Fe2Co2Al (R-3m) by MACE-MPA-0 (machine-learned potential) -> conventional cell volume (hexagonal axes) 176.1 Å³, number of atoms in the cell 15, volume per atom 11.74 Å³
HfTiMo2Si8 (Pm) by DFT (r2SCAN) -> unit cell volume 176.8 Å³, number of formula units Z 1
orthorhombic BHO₂ (P2₁2₁2₁) by DFT (PBEsol) -> volume of the unit cell (Z = 4) 112.5 Å³
hexagonal BaN₂Th (P6₃/mmc) by DFT (r2SCAN) -> unit cell volume (Z = 2) 157.2 Å³, volume per atom 19.65 Å³
monoclinic AsS₃Sc₃ (Cm) by DFT (PBEsol) -> conventional cell volume 390.7 Å³, number of atoms in the cell 14, volume per atom 27.91 Å³
tetragonal Al₄Ni₅Ti (P4/mmm) by hybrid DFT (HSE06) -> volume of the unit cell 120.9 Å³, number of atoms in the cell 10
BaNiSi2O6 (I4/mmm) by DFT (PBEsol) -> unit-cell volume 537.2 Å³, number of formula units Z 4, volume per atom 13.43 Å³
rhombohedral KRb₃SeTe (R3m) by DFT-LDA -> cell volume V (hexagonal axes) 759.8 Å³, number of formula units Z 3, volume per atom 42.21 Å³
rocksalt CaSe by r2SCAN+rVV10 -> volume of the conventional unit cell 206.2 Å³, number of atoms in the cell 8
orthorhombic AlBaO₄Pr (Cmcm) by MACE-MPA-0 (machine-learned potential) -> conventional cell volume 384.4 Å³, number of atoms in the cell 28
Rb4CaCdSn2 (C2/m) by SG4 -> cell volume V (16 atoms) 710.6 Å³
monoclinic MoO₄S₄W₃ (Pm) by DFT-LDA -> volume of the unit cell 169.3 Å³, number of formula units Z 1
trigonal STe₃Zn₄ (P3m1) by vdW-DF-cx -> volume of the unit cell 208.7 Å³, number of formula units Z 1
tetragonal CaF₈Pb₂Ra (I4̄m2) by DFT (r2SCAN) -> unit cell volume (24 atoms) 415.0 Å³
rhombohedral CGe₂Si₇ (R3m) by GFN1-xTB (tight binding) -> cell volume V (hexagonal axes, Z = 3) 614.4 Å³
monoclinic InN₃ScY (C2/m) by DFT (r2SCAN) -> cell volume V 312.1 Å³, number of atoms in the cell 24